DFT results

Compound & Symmetry & Case & Theory & Remark & Result & experiment \\
\hline
trigonal SnSi$_{5}$C$_{6}$ & #156 & - & DFT (PBEsol) & - & average volume per atom 11.2 Å³/atom & - \\
monoclinic CsYTiS$_{4}$ & #11 & - & r²SCAN+rVV10 & - & electron mass parallel to the b-axis 1.1 mₑ; electron m* at 8° relative to the a axis 5.0 mₑ; electron mass 8° off the ab-plane normal 12 mₑ & - \\
trigonal MgIrZnSi & #164 & - & DFT (r2SCAN) & - & EFG asymmetry parameter η at the Si site 0.00 & - \\
orthorhombic La$_{3}$PSe$_{2}$ & #71 & (001) surface, 12.8 Å film & r²SCAN+SOC & - & density of states within about 0.2 eV of the Fermi energy 0.479 states/eV per atom & - \\
monoclinic Sr$_{2}$Cu(PO$_{4}$)$_{2}$ & #12 & (310) surface, top layer 2 O, then O, from the bulk band edges & DFT (r2SCAN) & - & VBM depth below vacuum 6.97 eV & - \\
orthorhombic Ca$_{6}$Ag$_{2}$In & #71 & - & DFT (r2SCAN) & - & occupation n_4d per Ag atom 9.9; silver 4d band centre (filled states only, Fermi level at zero) -5.15 eV; occupation n_5s per In atom 1.7; indium 5s band centre (filled states only, Fermi level at zero) -5.06 eV; occupation n_5p per In atom 3.7; indium 5p band centre (filled states only, Fermi level at zero) -1.12 eV & - \\
tetragonal Mn$_{2}$Co$_{2}$NiPtGa$_{2}$ & #115 & - & DFT (r2SCAN) & - & plasma energy ħω_p 5.18 eV; square root of the mean-square Fermi velocity 7.05 ×10⁵ m/s; figure of merit ρ$_{0λ}$ 13.9 ×10⁻¹⁶ Ω m²; lowest plasma frequency ω$_{p}$ 5.15 eV; ω$_{p}$,max 5.24 eV; resistivity scaling figure of merit ρλ for the best axis 13.8 ×10⁻¹⁶ Ω m² & - \\
monoclinic NiBSe$_{3}$ & #12 & - & r²SCAN+rVV10 & - & average on-site force constant of Ni 231 N/m; average on-site force constant of B 243 N/m; average on-site force constant of Se 162 N/m & - \\
monoclinic Zn$_{2}$NiTa$_{2}$O$_{8}$ & #15 & - & r²SCAN+U & - & average volume per atom 11.1 Å³/atom & - \\
rhombohedral CsBe$_{2}$MoF$_{8}$ & #148 & - & r²SCAN+U & - & Curie point temperature 0.56 K; mean-field ordering temperature 0.99 K; Curie-Weiss temperature θ$_{CW}$ 0.99 K; magnon energy bandwidth 0.25 meV; spin wave stiffness D 0.40 meV Å²; micromagnetic exchange stiffness 0.00 pJ/m & - \\
trigonal ScHf$_{3}$C$_{2}$S$_{2}$ & #156 & - & rev-vdW-DF2 & - & density of states within about 0.2 eV of the Fermi energy 0.327 states/eV per atom & - \\
tetragonal YSc$_{2}$AlO & #123 & - & DFT (r2SCAN) & - & mean Bader basin volume V$_{Bader}$ of Y 16.6 Å3; mean Bader basin volume V$_{Bader}$ of Sc 13.3 Å3; mean Bader basin volume V$_{Bader}$ of Al 35.8 Å3; mean Bader basin volume V$_{Bader}$ of O 12.2 Å3 & - \\
rhombohedral Ba$_{2}$CaC$_{6}$O$_{6}$N$_{6}$ & #148 & - & DFT (r2SCAN) & - & compression modulus 59 GPa & - \\
chalcopyrite BeSiAs$_{2}$ & - & Al on the Be site ($\mathrm{Al_{Be}}$) & hybrid DFT (HSE06) & - & transition level ε(+1/0) measured from the VBM 1.62 eV; transition level ε(+1/0) measured down from the CBM 0.04 eV & - \\
triclinic Ni$_{2}$PtSe$_{4}$ & #2 & - & DFT (r2SCAN) & - & occupation n_3d per Ni atom 8.7; nickel 3d band centre (filled states only, Fermi level at zero) -2.12 eV; occupation n_5d per Pt atom 8.6; platinum 5d band centre (filled states only, Fermi level at zero) -4.06 eV; occupation n_4p per Se atom 4.4; selenium 4p band centre (filled states only, Fermi level at zero) -4.31 eV & - \\
tetragonal YScTe & #129 & - & r²SCAN+rVV10 & - & Fermi-level DOS including spin-orbit effects 0.45 per eV per atom & - \\
orthorhombic La$_{2}$InSi$_{2}$ & #71 & - & DFT (r2SCAN) & - & density of states within about 0.2 eV of the Fermi energy 0.571 states/eV per atom; intraband plasma frequency ω$_{p}$ (isotropic average) 3.397 eV; direction-averaged ρλ 21.34 10⁻¹⁶ Ω m² & - \\
monoclinic VSCl & #12 & two-dimensional crystal, 2 layers & r²SCAN+D3(BJ) & - & cleavage energy -0.91 J m-2 & - \\
orthorhombic SnTe & #62 & - & r²SCAN+rVV10 & - & compression modulus 25 GPa & SnTe (cubic, Fm-3m): bulk modulus 43.3 GPa (single crystal, 250 K, from single-crystal elastic constants) \\
tetragonal HgGeBi$_{2}$ & #122 & +0.8% uniaxial strain along [110] & mBEEF & - & density of states within about 0.2 eV of the Fermi energy 0.177 states/eV per atom & - \\
tetragonal NaAg$_{4}$I$_{5}$ & #139 & - & PET-OMat-S (machine-learned potential) & - & compression modulus 28 GPa & - \\
α-SnO & - & F on the O site paired with F on the O site ($\mathrm{F_{O}}$–$\mathrm{F_{O}}$) & hybrid DFT (HSE06) & - & total magnetization for charge state q = +2 0 μB & - \\
a-Te-Se-Sb (36 at.% Se and 17 at.% Sb, balance Te) & - & - & r²SCAN+rVV10 & a learned potential made the glass; this method failed its lab check; its conductivities tend to be low & thermal conductivity (Allen-Feldman, 300 K) 0.151 W m⁻¹ K⁻¹; thermal diffusivity κ/(ρc) at 300 K 0.124 mm²/s & - \\
orthorhombic CaAg$_{2}$NiF$_{6}$ & #59 & - & r²SCAN+U & - & onset of opposite-spin states below the top of the valence band 0.14 eV; width of the fully spin-polarized energy window above the CBM 0.02 eV & - \\